Simulation summary

Crystal & Space group & Case & Functional & Remark & Result \\
\hline
Ga$_2$Pt$_2$Ni$_3$ & C2/m, monoclinic & - & DFT-r2SCAN & - & Ga-site V$_{zz}$ -3.37 ×10²¹ V/m²; asymmetry parameter of the electric field gradient at Ga 0.56; magnitude of the Ga quadrupole coupling constant 13.9 MHz; highest-frequency Ga NQR line 7.31 MHz \\
BiSc$_7$O$_4$Te$_8$ & I4mm, tetragonal & - & DFT-r2SCAN & - & N(E) within ~0.4 eV of E$_F$ 0.170 states/eV per atom \\
Lu4C2SSe & P-6m2 & on the lattice of Sc4C2SSe & DFT-PBEsol & - & intrinsic resistivity at 300 K 27.9 μΩ-cm \\
Ru$_2$ScGeP & I4mm, tetragonal & lattice parameters set to LaRu$_2$GeP values & DFT-HSE06 & - & lowest Γ-point phonon frequency excluding acoustic modes (imaginary reported as negative) 79.62 cm-1 \\
TiCu$_4$S$_4$ & I$\bar{4}$2m, tetragonal & - & r²SCAN+SOC & - & average volume per atom 17.2 Å3/atom \\
ordered Cd$_{0.8}$Zn$_{0.2}$Te & R3m, rhombohedral & Ag incorporated on the Zn sublattice (AgZn) & r²SCAN+rVV10, against HSE06's band edges & - & energy of the defect's acceptor level (E$_{VBM}$ = 0) 0.29 eV; ionization energy of the deepest defect level, measured from the nearer band edge 0.29 eV \\
Ba2MgBi2 & Cmc21 & - & HSE06 with spin–orbit coupling & - & undoped electrical conductivity over relaxation time along the c axis at room temperature 8.4e-05 ×10¹⁸ per Ω m s; undoped electrical conductivity over relaxation time along the c axis at 600 K 0.023 ×10¹⁸ per Ω m s; undoped electrical conductivity over relaxation time along the c axis at 900 K 0.20 ×10¹⁸ per Ω m s \\
ordered Sr$_{0.5}$Ca$_{2.5}$Mg & Immm, orthorhombic & - & DFT-r2SCAN & metallic, and in good metals electrons carry most of the heat & bulk modulus divided by modulus of rigidity 2.05; speed of longitudinal sound waves 4.19 km/s; shear wave velocity 2.28 km/s; average acoustic velocity 2.54 km/s; Debye temp. 222 K; minimum lattice contribution to the thermal conductivity 0.42 W m-1 K-1 \\
Ag$_3$Sr$_2$Ba$_3$ & Cmcm, orthorhombic & - & DFT-r2SCAN & - & average Bader volume of Ba 39.5 Å³; average Bader volume of Sr 28.0 Å³; average Bader volume of Ag 48.7 Å³ \\
Rh$_4$SiAs$_3$ & Pm, monoclinic & - & DFT-r2SCAN & - & B$_0$ 181 GPa \\
CsErP4O12 & P21/c & - & DFT-r2SCAN & - & electron effective mass m* 0.52 m_e \\
AlN & - & C-vacancy pair (CN–VAl) & DFT-r2SCAN & C_N–v_Al can rearrange into a lower defect; v_Al can rearrange into a lower defect & association energy (energy released on pairing) for C$_\text{N}^{-}$ + Vac$_\text{Al}^{-}$ ⇌ (C$_\text{N}$–Vac$_\text{Al}$)$^{2-}$ 0.55 eV; association energy (energy released on pairing) for C$_\text{N}^{-}$ + Vac$_\text{Al}^{2-}$ ⇌ (C$_\text{N}$–Vac$_\text{Al}$)$^{3-}$ -0.16 eV \\
MnK$_3$O$_3$ & P2$_1$/c, monoclinic & - & r²SCAN+U & - & elastic constant C$_{11}$ 62.7 GPa; elastic constant C$_{12}$ 28.8 GPa; elastic constant C$_{13}$ 39.0 GPa; elastic constant C$_{22}$ 65.6 GPa; elastic constant C$_{23}$ 23.8 GPa; elastic constant C$_{33}$ 71.1 GPa \\
VCdNaO$_4$ & Cmcm, orthorhombic & - & DFT-r2SCAN & - & elastic constant C$_{44}$ 21.8 GPa; elastic constant C$_{55}$ 23.7 GPa; elastic constant C$_{66}$ 1.2 GPa \\
CaC$_{12}$ & P6/mmm, hexagonal & 2D sheet, 3-layer & DFT-r2SCAN & - & vacuum work function 3.50 eV \\
InScTeSe & R3m, rhombohedral & - & DFT-r2SCAN & - & ΔH$_f$ -1.16 eV atom⁻¹ \\
Zn$_4$AuNi$_2$ & I4/mmm, tetragonal & - & DFT-r2SCAN & - & Ni-site V$_{zz}$ -2.31 ×10²¹ V/m²; asymmetry parameter of the electric field gradient at Ni 0.24; magnitude of the Ni quadrupole coupling constant 9.05 MHz; highest-frequency Ni NQR line 4.57 MHz; Zn-site V$_{zz}$ 6.59 ×10²¹ V/m²; asymmetry parameter of the electric field gradient at Zn 0.17 \\
MgGeSe2 & P-3m1 & - & HSE06 with spin–orbit coupling & - & intrinsic electron or hole concentration at 900 K 1.6e+16 cm^-3 \\
AlMnSc$_2$ & P4/mmm, tetragonal & - & DFT-r2SCAN & - & average Bader volume of Sc 12.7 Å³; average Bader volume of Mn 25.2 Å³; average Bader volume of Al 26.8 Å³ \\
wurtzite ZnO & P63mc & Ag on Zn's site next to Al on Zn's site & DFT-HSE06 & shallow levels aren't counted & most positive stable net charge 1 e; lowest stable q 0 e \\
HfLiSbS$_4$ & Imma, orthorhombic & - & DFT-HSE06 & - & computed electronic band gap 1.25 eV \\
ordered CuAlTe$_{1.5}$Se$_{0.5}$ & C2, monoclinic & Al on the Cu site (AlCu) & r²SCAN+rVV10 with HSE06 band edges & further charges may be stable & 0–0 transition energy for hole capture starting from charge state 0 1.14 eV; relaxation energy E$_{rel}$ (hole capture, initial charge 0) 0.35 eV; emission maximum assuming radiative hole capture by a center of charge 0 0.79 eV; spectral width of the emission at room temperature (h⁺ capture, initial q = 0) 0.33 eV \\
Cs$_3$GeAsSe$_5$ & P2$_1$/c, monoclinic & - & r²SCAN+rVV10 shifted to the HSE06 gap & - & threshold energy for direct absorption of 1 per micrometer 2.79 eV; computed optical absorption onset relative to E$_g$ 0.05 eV; threshold energy for direct absorption of 10 per micrometer 3.05 eV; α$_{dir}$(589 nm) 0.00 per μm; ideal solar cell efficiency η (thickness L = 0.5 μm, direct absorption) 7.1 % \\
melt-quenched amorphous Te$_{39}$As$_{38}$Sb$_{23}$ & - & - & r²SCAN+rVV10 & a learned potential made the glass & harmonic vibrational heat capacity per unit mass at 500 K 0.232 J/(g K); harmonic vibrational heat capacity per unit mass at 600 K 0.233 J/(g K) \\